Crystal	Space group	Theory	Result	experiment
V-Ru compound VRu	Pmma	r2SCAN meta-GGA	energy above hull (E_hull) 6 meV per atom; cohesive energy E_c 5.81 eV/atom; electronic density of states at the Fermi level N(E_F) 0.44 per eV per atom; unenhanced Sommerfeld coefficient γ 2.08 mJ/(mol K²); D_calc 9.40 g/cm3	-
calcium phosphide (Ca3P2)	C2/m	r2SCAN+rVV10	lattice vibrational entropy at 50 K 11.5 J/(mol K); lattice vibrational entropy at 100 K 44.5 J/(mol K); lattice vibrational entropy at 200 K 106.0 J/(mol K); lattice vibrational entropy at 298 K 150.5 J/(mol K); lattice vibrational entropy at 600 K 234.0 J/(mol K); lattice vibrational entropy at 1000 K 297.0 J/(mol K)	Ca3P2 (phase not stated): standard entropy 123.9 J/(mol K) (298 K)